Calculated properties

[r²SCAN] CaP₆N₁₂H₄ (Cmce): most intense Raman peak = 3407 cm⁻¹, percentage contribution of the strongest mode to the total integrated Raman intensity = 20, scattering efficiency of the strongest Raman-active phonon = 100 ×10⁻⁹ per cm per sr, spectrally integrated Raman efficiency (all bands) = 510 ×10⁻⁹ per cm per sr, average electronic permittivity ε_el = 3.70
[HSE06 + spin-orbit coupling] AgSc(CO₃)₂ (C2/c), free holes (remark: The holes are so heavy that they may hop rather than move in bands, which the calculation assumes): thermopower at 300 K for a doping level of 1e+18 cm⁻³ = 781 uV/K, thermopower at 300 K for a doping level of 1e+19 cm⁻³ = 583 uV/K, thermopower at 300 K for a doping level of 1e+20 cm⁻³ = 384 uV/K, thermopower at 300 K for a doping level of 1e+21 cm⁻³ = 186 uV/K
[HSE06 + spin-orbit coupling] TlSe-type InTe: S (undoped, τ ∝ 1/DOS, 300 K) = 61 uV/K, S (undoped, τ ∝ 1/DOS, 600 K) = 85 uV/K, S (undoped, τ ∝ 1/DOS, 900 K) = 77 uV/K
[AM05] w-InN: longitudinal sound velocity = 5.47 km/s, transverse acoustic velocity = 2.83 km/s, θ_Debye = 378 K; vs measured: Debye temperature 660 K (calorimetric, fit over narrow temperature range, heat capacity Debye fit)